Simulation summary

With MACE-MPA-0 (machine-learned potential), we obtain for ZnPd₂Sr [R3̄m] a wavenumber of the lowest-lying optical phonon at the Brillouin zone centre (negative if imaginary) of 68.19 cm⁻¹.

Calculations on CrAgO₂ [P2/c] with r²SCAN+U yield a vibrational free energy at 50 K of 65 meV per atom, a vibrational free energy at 100 K of 64 meV per atom, a vibrational free energy at 200 K of 54 meV per atom, a vibrational free energy at 298 K of 37 meV per atom, a vibrational free energy at 600 K of -51 meV per atom and a vibrational free energy at 1000 K of -224 meV per atom.

With DFT-r2SCAN, we obtain for Tl₃Dy₅ [P6₃/mcm] a density of 10.3 g/cm^3.

With PBEsol + SOC, we obtain for AlHfIr₂ [I4/mmm] a plasma frequency of 5.1 eV, a ⟨v_F²⟩^(1/2) of 0.85 ×10⁶ m/s, an ω_log of 11 meV, a λ-weighted rms phonon frequency √⟨ω²⟩ of 16 meV, an electron-phonon coupling constant λ times mean square phonon energy of 64 meV² and a phonon energy at which the cumulative electron-phonon coupling λ(ω) reaches half its total of 10 meV.

Calculations on IrNiMg [Imma] with DFT-r2SCAN yield a ρλ product along the least favorable axis of 14.6 ×10⁻¹⁶ Ω m² and a spin polarization of the current of -1 %.

Calculations on F [Fmmm] (at 3 GPa) with DFT (LDA) (remark: without LO-TO splitting) yield a maximum zone-center phonon frequency (no LO-TO splitting) of 897 cm⁻¹.

Calculations on Nb₂SrRb₂O₇ [Fmm2] with DFT-r2SCAN yield a density of 5.09 g/cm^3, a decomposition energy (negative if stable) of -37 meV per atom and a cohesion energy of 5.87 eV atom⁻¹.

With DFT-r2SCAN, we obtain for Ca4YIn5 [P4/mmm] a modulus of rigidity (G) of 23.9 GPa, a Young's modulus E of 60.2 GPa, a Poisson's ratio ν of 0.26, a density of 4.90 g/cm^3, a K of 41.6 GPa and a universal anisotropy of 2.9.